Computed values

r2SCAN+D4 gives cerussite (PbCO3) an energy of formation of -1.5 eV/atom. Experimentally, it has a formation enthalpy of -699.2 kJ/mol (cerussite, 298.15 K).
r2SCAN+rVV10 gives Na2TeCl5 (Cmcm, No. 63) an energy of formation of -1.4 eV/atom.
r2SCAN gives Pd9Bi2Sb (P4/mmm) an energy of formation of -0.3 eV/atom.
r2SCAN predicts that ZrGaH (Pnma, No. 62) has an energy of formation of -0.6 eV/atom.
r2SCAN gives IrPd21Ge8Te6 (Cm, No. 8) an energy of formation of -0.4 eV/atom.
optB86b-vdW gives SrMgZn2Si2 (P-3m1, No. 164) an energy of formation of -0.3 eV/atom.
r2SCAN predicts that YNi2Sn (Fm-3m, No. 225) has an energy of formation of -0.4 eV/atom.
r2SCAN+rVV10 gives CuF2·2H2O (C2/m, No. 12) an energy of formation of -1.4 eV/atom. As measured, it has a formation enthalpy of -274.5 kcal/mol for CuF2(H2O)2 (298 K).
r2SCAN gives Sc3Cu3SiGe2 (P-62m, No. 189) an energy of formation of -0.7 eV/atom.
r2SCAN+rVV10 gives LaMg2MnGaP4 (P3, No. 143) an energy of formation of -0.8 eV/atom.
r2SCAN predicts that Sr2NiHfS5 (Cmc21) has an energy of formation of -1.8 eV/atom.
r2SCAN predicts that VSO4 (Cmcm, No. 63) has an energy of formation of -1.8 eV/atom.
r2SCAN+rVV10 gives Ta2VSe4S2 (R3m, No. 160) an energy of formation of -0.9 eV/atom.
r2SCAN gives Ca2NiIrSn4 (Amm2) an energy of formation of -0.5 eV/atom.
optPBE-vdW predicts that InGaNSb (Pmn21, No. 31) has an energy of formation of 0.1 eV/atom.
r2SCAN+rVV10 gives NbCuCo4 (F-43m) an energy of formation of 0.0 eV/atom.